First-principles data

monoclinic CsAsF₄ (space group No. 4) was studied in DD-r2SCANH with spin-orbit coupling, where its excess of the least direct gap over the band gap by DD-r2SCANH equals 0.02 eV.
AuInP2S6 (space group P-31c) was studied in HSE06, where its theoretical band gap equals 1.59 eV.